Calculated properties

[DFT (r2SCAN)] Rb2WS4 (space group Pnma): energy of formation = -1.18 eV per atom